Computed values

We ran r2SCAN meta-GGA on CoHf₄Zr (P4/mmm, no. 123) (-2.4% [001] uniaxial strain) and found that its ⟨ε⊥⟩ is 0.790 %. When a (101̄0) slab of GaGeSr (P6₃/mmc, no. 194) (terminated by 0.5 Sr (out of 2 Sr), with Ga (out of GaGe), Ge (out of GaGe), 1.5 Sr (out of 2 Sr) and GaGe beneath) is calculated with r2SCAN meta-GGA, the vertical relaxation of surface strontium (negative towards the centre of the slab) is 0.00 Å. We ran r2SCAN meta-GGA on Cu₅Pt₂Rh (I4/mmm, no. 139) and found that its DOS at EF with SOC is 0.78 per eV per atom and its cohesive energy per atom with spin-orbit coupling (SOC) is 4.45 eV/atom. When Ba₂GdInTe₅ (Cmc2₁, no. 36) is calculated with BEEF-vdW (remark: in its own antiferromagnetic order), the net magnetization is 0.00 μB/atom.